First-principles data

Q: What does r²SCAN+SOC give for rhombohedral LaSr4 (R-3m)?
A: The ΔH_f is 0.11 eV/atom.